| formula | space group | theory | remark | result |
|---|---|---|---|---|
| CaAgSF | Ibam | r2SCAN+rVV10 | - | total spin moment per formula unit 0.00 μB |
| CoUS3 | Pnma | r2SCAN | - | magnetic moment 3.0 μB per formula unit |
| MnTa2S6 | C2/m | rVV10 | other calculations of this phase find no net moment | M_tot per f.u. 1.12 μ_B |
| Sc4GaTe | Pnma | r2SCAN | the magnetic order is undecided | magnetic moment 0.00 μB/formula unit |